{"formula": "GdHoAg2O4", "sg": "P-3m1", "xc": "r2SCAN shifted to the HSE06 gap", "remark": "4f levels left out", "direct absorption edge (α = 1 μm⁻¹) [eV]": 4.51, "computed blueshift of the absorption onset from the bandgap [eV]": 0.72, "direct absorption edge (α = 10 μm⁻¹) [eV]": 4.57, "direct optical absorption coefficient α at λ = 589 nm [per μm]": 0.00, "ideal solar conversion efficiency of a 0.5 micron thick PV cell without phonon-assisted absorption [%]": 0.0}